ZrCrTe4 in P2/m by r2SCAN+rVV10 => mean Bader charge (Cr) 0.98 e, mean Bader charge (Zr) 1.73 e, mean Bader charge (Te) -0.68 e
sodium in an interstitial site at the dimer-containing SiO2/Si(001) interface, 1.69×10¹⁴ per cm² by HSE06 hybrid DFT (remark: energies inside the insulator are largely the cost of charging the slab; an idealized interface; this method failed its lab check) => energy relative to the main interface site (as an interstitial, in the interior of Si) 2.88 eV, energy relative to the main interface site (as an interstitial, in the interface) 0.00 eV
Sc2Ni2Te5 in R-3m by r2SCAN+rVV10 => density 6.88 g/cm³, energy above competing phases 191 meV/atom, cohesive energy 4.12 eV/atom, states at Fermi level 0.49 per eV per atom
RbBiS4C4N4 in P2_12_12 by r2SCAN meta-GGA => field gradient Vzz (Rb) -2.38 ×10²¹ V/m², field gradient's asymmetry (Rb) 0.28, quadrupole coupling size (Rb) 7.68 MHz, highest NQR line (Rb) 3.89 MHz, field gradient Vzz (Bi) -25.6 ×10²¹ V/m², field gradient's asymmetry (Bi) 0.45
IrMnAsO6 in P-31c by r2SCAN+U => sizes of spin moments (with spin-orbit coupling, Mn) 4.14 μB, sizes of spin moments (with spin-orbit coupling, Ir) 0.62 μB, net spin moment (with spin-orbit coupling) 3.15 μB per formula unit
RhTbSi3 in I4mm by r2SCAN meta-GGA => field gradient Vzz (Rh) -3.38 ×10²¹ V/m², field gradient's asymmetry (Rh) 0.00
tetragonal trirutile Ta2CrO6(100) surface, terminated by 3 O, with CrTa2 beneath by r2SCAN meta-GGA => outer atoms move out from slab middle (O) 0.06 Å
MnCa3Br8 in R-3m by HSE06 hybrid DFT => sizes of the largest moments within atomic spheres (Mn) 4.59 μB
beta-Sr2GeN2, free holes by r2SCAN + spin-orbit coupling (remark: The undoped crystal's own electrons and holes change the coefficient by 10 μV/K or more up to 10²⁰ per cm³ at 300 K, up to 10²⁰ at 600 K and up to 10²⁰ at 900 K, and the second set's often at heavier doping and lower temperature too. Those values, of which some even have their sign reversed, hang on the overlap, and on giving electrons and holes the same relaxation time. r2SCAN can close a real gap. HSE06 gives these bands a gap of 0.01 eV) => Seebeck coefficient at 900 K (doping 1e+18 per cm³) -20 μV/K, Seebeck coefficient at 900 K (doping 1e+19 per cm³) -17 μV/K, Seebeck coefficient at 900 K (doping 1e+20 per cm³) 7 μV/K, Seebeck coefficient at 900 K (doping 1e+21 per cm³) 52 μV/K
CrCm2O6 in C2/c by r2SCAN meta-GGA => energy above hull 0.0 meV/atom, cohesive energy 6.01 eV/atom, density 9.01 g/cm³, net moment 0.00 μB per formula unit, formation energy with spin-orbit coupling -2.869 eV/atom
Y2GeSe4 in Fd-3m by r2SCAN+rVV10 => field gradient Vzz (Y) -0.93 ×10²¹ V/m², field gradient's asymmetry (Y) 0.00, field gradient Vzz (Ge) 0.00 ×10²¹ V/m², field gradient Vzz (Se) 14.8 ×10²¹ V/m², field gradient's asymmetry (Se) 0.00
Nb3Rh4Cu in Pmma by r2SCAN meta-GGA => volume 14.9 Å³ per atom
MgCN2 in P6_3/mmc, point defect Cu(i) by r2SCAN with HSE06 band edges (remark: further charges may be stable) => emission width at 300 K (hole capture at charge -1) 0.81 eV
CdAg2SiTe3S in Cm by r2SCAN+rVV10 shifted to the HSE06 gap => refractive index at long wavelengths 2.84, electronic permittivity 8.05, refractive index at 589 nm 3.22, birefringence at long wavelengths 0.136, birefringence at 589 nm 0.249, onset of direct absorption at 1 per μm 1.45 eV
Bi2Na2O2SSe in P4mm by HSE06+D3(BJ) (remark: doubtful: it includes the strain energy of another functional's geometry) => formation energy -1.05 eV per atom
SnPd4Sr2Si3 in P-4m2 by r2SCAN meta-GGA => colour CIELAB (L*) 85, colour CIELAB (a*) -4, colour CIELAB (b*) 13, colour CIELAB (C*) 13